First-principles data

r2SCAN+U predicts that the (01-12) surface plane of NiSnF6 (#148) (top layer half a layer of F, then 2 F and NiSn) has a site-projected magnetic moment of the outermost Ni atoms of 1.74 μ_B.

HSE06+D3(BJ) gives stibnite Sb2S3 (#62) a calculated band gap Eg of 1.83 eV. In experiments on Sb2S3 (Pnma), the band gap is 1.78 eV (298 K, direct).

r²SCAN predicts that the (130) surface of Ti3PtN (Cmcm) has a work function of 4.10 eV.

PBE0 predicts that a C–Ge defect pair (C_Al–Ge_Al) in sapphire (Al2O3) (remark: C_Al–Ge_Al(-4) can rearrange into a lower defect; C_Al–Ge_Al(-4) has rearranged away from the named sites; the host may rearrange around C_Al–Ge_Al(-4); C_Al–Ge_Al(-4) may not be converged; the host may rearrange around C_Al(-3)) has a pairing energy (C_Al³⁻ + Ge_Al⁻ -> (C_Al-Ge_Al)⁴⁻, > 0 is attractive) of 1.22 eV.

HSE predicts that K2CaCl4 (#139) has a calculated band gap Eg of 6.05 eV.

RPA@r2SCAN gives HfTa2NbC3 (R3m) a formation energy of -0.65 eV per atom.

HSE gives Ba5Ga2Bi5 (#12) a calculated band gap Eg of 0.00 eV.

HSE predicts that Sr12Bi4PN3 (#229) has a calculated band gap Eg of 0.78 eV.

HSE predicts that Ga4AlSb5 (#160) has a calculated band gap Eg of 0.97 eV. Measurements on Al0.2Ga0.8Sb (alloy, F-43m) find a band gap of 0.94 eV (300 K, cast ingot, p-type 8.6e17 to 2.8e18 cm-3, optical).

r²SCAN predicts that MoPd2Au (#123) has an electronic DOS at the Fermi energy of 0.55 per eV per atom.

a dielectric-dependent hybrid with spin–orbit coupling predicts that the junction between bismuth indate and lanthanum lutetium oxide grown on LaLuO3(001) has a VBO (BiInO3 relative to LaLuO3) of 0.479 eV, a calculated Eg(BiInO3) of 3.300 eV and a calculated Eg(LaLuO3) of 6.562 eV.

HSE predicts that Tl2InAlF6 (#148) has a calculated smallest valence-to-conduction band separation at the same k-point of 4.04 eV, a bandgap calculated with spin–orbit coupling (SOC) of 3.44 eV and a calculated lowest direct bandgap including spin-orbit interaction of 3.87 eV.